Computed values

| crystal | symmetry | method | result |
|---|---|---|---|
| CoNi4Ir2 | C2/m | r2SCAN meta-GGA | mean net atomic charge of Co from Bader analysis 0.46 e; mean net atomic charge of Ni from Bader analysis 0.13 e; mean net atomic charge of Ir from Bader analysis -0.49 e |
| CaSbS2I | C2/m | r2SCAN+rVV10 | mean net atomic charge of Ca from Bader analysis 1.52 e; mean net atomic charge of Sb from Bader analysis 1.28 e; mean net atomic charge of S from Bader analysis -1.05 e; mean net atomic charge of I from Bader analysis -0.70 e |